{"compound": "Ba2PrInSe5", "space_group": "Cmc21", "method": "r²SCAN+rVV10", "EFG Vzz (In) [×10²¹ V/m²]": 9.42, "EFG asymmetry parameter η at the In site": 0.86, "magnitude of CQ(In) [MHz]": 176, "highest ν_NQR(In) [MHz]": 27.5}
{"compound": "Pm-3n W(110) on F-43m ZnTe(110)", "method": "r²SCAN+rVV10 with HSE06 band edges", "remark": "this method failed a lab check: a barrier's change between two metals on one substrate", "electron Schottky barrier [eV]": 1.06, "hole Schottky barrier [eV]": 0.97}
{"compound": "PtRhTa", "space_group": "Imm2, #44", "method": "DFT (r2SCAN)", "average volume per atom [Å³/atom]": 15.4}
{"compound": "h-boron nitride", "system": "V_{N}–B_{N} center", "method": "hybrid DFT (HSE06)", "remark": "B_N–v_N(-1) has rearranged away from the named sites", "ε(0/-1) − Ev [eV]": 3.57, "Ec − ε(0/-1) [eV]": 1.98}
{"compound": "Ag6SiO4(SO4)", "space_group": "I41/amd", "method": "r²SCAN+SOC", "remark": "The undoped crystal's own electrons and holes change the coefficient by 10 μV/K or more up to 10¹⁹ per cm³ at 300 K, up to 10²⁰ at 600 K and up to 10²⁰ at 900 K, and the second set's often at heavier doping and lower temperature too. Those values, of which some even have their sign reversed, hang on the gap, and on giving electrons and holes the same relaxation time. r2SCAN usually makes a gap too narrow. HSE06 gives these bands a gap of 0.90 eV", "intrinsic Seebeck coefficient along the a axis at room temperature [μV/K]": -52, "intrinsic Seebeck coefficient along the a axis at 600 K [μV/K]": -53, "intrinsic Seebeck coefficient along the a axis at 900 K [μV/K]": -75, "intrinsic Seebeck coefficient along the c axis at room temperature [μV/K]": -137, "intrinsic Seebeck coefficient along the c axis at 600 K [μV/K]": -110, "intrinsic Seebeck coefficient along the c axis at 900 K [μV/K]": -118}
{"compound": "Pd2Se3", "system": "neutral Pd_{Se} defect (3-fold site) in a sheet, 20-atom cell", "method": "HISS", "ionization potential (IP) [eV]": 5.90}
{"compound": "Ti5Rh6Cu", "space_group": "Immm", "method": "DFT (r2SCAN)", "per-atom electron population of the occupied Ti(3d) states": 2.7, "centroid of the occupied Ti 3d PDOS (EF = 0) [eV]": -2.94, "per-atom electron population of the occupied Rh(4d) states": 8.3, "centroid of the occupied Rh 4d PDOS (EF = 0) [eV]": -3.46, "per-atom electron population of the occupied Cu(3d) states": 9.7, "centroid of the occupied Cu 3d PDOS (EF = 0) [eV]": -3.00}
{"compound": "F8ITl5", "space_group": "I-4, #82", "method": "DFT (r2SCAN)", "per-atom electron population of the occupied Tl(6s) states": 1.8, "occupied Tl 6s band center relative to the valence band maximum [eV]": -2.59, "per-atom electron population of the occupied Tl(6p) states": 0.6, "occupied Tl 6p band center relative to the valence band maximum [eV]": -2.85, "per-atom electron population of the occupied I(5p) states": 3.0, "occupied I 5p band center relative to the valence band maximum [eV]": -3.96}
{"compound": "monoclinic hafnia", "system": "Si_{Hf}–Si_{Hf} center", "method": "PBE0", "remark": "some electrons of Si_Hf–Si_Hf(-4) may be the host's own; Si_Hf–Si_Hf(-4) may not be converged; some electrons of Si_Hf(-2) may be the host's own", "pair binding energy (energy released on pairing) for (Si_{Hf}–Si_{Hf})⁻⁴ formed from Si_{Hf}⁻² + Si_{Hf}⁻² [eV]": -0.36}
{"compound": "C2SeSnTi4 (11-20)", "space_group": "P-6m2, #187", "system": "8.0 Å film", "method": "DFT (PBEsol)", "DOS within ~0.2 eV of EF [states/eV per atom]": 0.513}
{"compound": "In4Ir2Zr5", "space_group": "Pbam, #55", "method": "DFT (r2SCAN)", "total DOS at the Fermi energy calculated with SOC [per eV per atom]": 0.25}
{"compound": "Ir5NiRu4", "space_group": "P4/mmm, #123", "method": "DFT (r2SCAN)", "mean atomic spin moment of nickel including its induced spin density [Bohr magnetons]": 0.44}
{"compound": "MnMoV2", "space_group": "P4/mmm, #123", "method": "DFT (r2SCAN)", "mean atomic spin moment of vanadium including its induced spin density [Bohr magnetons]": 1.12, "mean atomic spin moment of manganese including its induced spin density [Bohr magnetons]": 2.62}
{"compound": "Ag4Ba3La", "space_group": "Pm, #6", "method": "DFT (r2SCAN)", "theoretical VBM–CBM gap [eV]": 0.00}
{"compound": "ordered GeSe0.5S1.5", "space_group": "Cm, #8", "method": "r²SCAN+rVV10", "theoretical VBM–CBM gap [eV]": 1.86}
{"compound": "Al3InP3Sb", "space_group": "Pmm2, #25", "method": "AM05", "theoretical VBM–CBM gap [eV]": 0.88}
{"compound": "Ba3MgO6Rh", "space_group": "R-3c, #167", "method": "hybrid DFT (HSE06)", "theoretical minimum direct band gap [eV]": 1.69}
{"compound": "CuInS3Ti", "space_group": "Cmcm, #63", "method": "DFT (r2SCAN)", "copper 3d density of states at the Fermi energy per eV per copper atom": 0.008, "indium 5s density of states at the Fermi energy per eV per indium atom": 0.017, "indium 5p density of states at the Fermi energy per eV per indium atom": 0.004, "titanium 3d density of states at the Fermi energy per eV per titanium atom": 0.089, "sulfur 3p density of states at the Fermi energy per eV per sulfur atom": 0.014}
{"compound": "Cu6Se8SnW", "space_group": "F-43m, #216", "system": "Fe_{Sn} defect, in the growth that favours it most", "method": "r²SCAN with HSE06 band edges", "remark": "further charges may be stable", "formation energy E_f of the defect with charge 0 for a Fermi level at the top of the valence band [eV]": 0.54, "formation energy E_f of the defect with charge -1 for a Fermi level at the top of the valence band [eV]": 0.80}
{"compound": "a-SnO2-Ga2O3-In2O3 (23.2 mol% Ga2O3 and 21.7 mol% In2O3, balance SnO2)", "method": "r²SCAN+rVV10", "remark": "a learned potential made the glass; this method failed its lab check; its conductivities tend to be low", "600 K thermal conductivity by the Allen-Feldman (AF) method [W/(m·K)]": 0.933}
{"compound": "ordered Hf0.5Zr0.5O2", "space_group": "Pc, #7", "system": "Ta_{Hf}–Sc_{Hf} center, an ordered alloy", "method": "DFT (r2SCAN)", "remark": "some electrons of Sc_Hf–Ta_Hf(-5) may be the host's own; some electrons of Ta_Hf(-4) may be the host's own", "pair binding energy (energy released on pairing) for (Sc_{Hf}–Ta_{Hf})⁻⁵ formed from Sc_{Hf}⁻¹ + Ta_{Hf}⁻⁴ [eV]": -0.35}
{"compound": "Y2O3", "space_group": "Ia-3", "system": "Hf migration by the interstitial mechanism, bixbyite, charge +2", "method": "hybrid DFT (HSE06)", "energy barrier for three-dimensional migration [eV]": 2.08}
{"compound": "AlSr5", "space_group": "P4/mmm, #123", "method": "DFT (r2SCAN)", "shear modulus μ [GPa]": 12.1, "E-modulus [GPa]": 28.9, "Poisson's ratio (μ)": 0.19, "mass density [g/cm3]": 2.73, "bulk modulus [GPa]": 15.7, "elastic anisotropy index Aᵁ": 0.41}
{"compound": "BaZnO2", "space_group": "P3121", "system": "(01-12) surface, ending in O over O and Zn", "method": "DFT (r2SCAN)", "height of occupied surface states above the valence-band maximum (VBM) [eV]": 0.56, "tensile surface stress τ averaged over in-plane directions [N/m]": -0.3}
{"compound": "CaO4RuSr", "space_group": "I4mm, #107", "method": "DFT (r2SCAN)", "ratio of absorption cross-section to particle volume for a small sphere suspended in water at wavelengths of 400 to 700 nm [μm²/μm³]": 6.8, "ratio of absorption cross-section to particle volume for a small sphere suspended in water at wavelengths of 700 to 1350 nm [μm²/μm³]": 14}
{"compound": "C6FeKLi3O12", "space_group": "C2/c, #15", "method": "r²SCAN+U", "saturation magnetization [T]": 0.17}
{"compound": "AsCsH2 (010)", "space_group": "Cm, #8", "system": "8.9 Å film", "method": "DFT (PBEsol)", "surface electron affinity (EA) [eV]": 1.64}
{"compound": "Gd3O7Os", "space_group": "Amm2, #38", "method": "r²SCAN and HSE06", "remark": "signs depend on the cell's orientation", "piezoelectric stress coefficient e15 [C/m2]": 0.09, "piezoelectric stress coefficient e24 [C/m2]": -0.04, "piezoelectric stress coefficient e31 [C/m2]": 1.08, "piezoelectric stress coefficient e32 [C/m2]": -1.09, "piezoelectric stress coefficient e33 [C/m2]": -4.69}
{"compound": "Ge2HfNi2Ti", "space_group": "P-4m2, #115", "method": "r²SCAN with the gap of HSE06, with independent particles", "thin-film extinction coefficient (k) at λ = 365 nm": 2.72, "n_film(365 nm)": 3.65}
{"compound": "TaWRu4Pt2", "space_group": "C2/m", "method": "DFT (PBEsol)", "average volume per atom [Å³/atom]": 14.4}
{"compound": "Cd6STe5", "space_group": "C222, #21", "method": "DFT (PBEsol)", "remark": "doubtful", "static dielectric constant κ": 12.0}
{"compound": "half-Heusler AsCoTi (100)", "space_group": "F-43m, #216", "system": "outermost layer a half layer of Co, subsurface TiAs", "method": "DFT (r2SCAN)", "outward displacement of the outermost Co atoms relative to the slab centre [angstrom]": -0.25}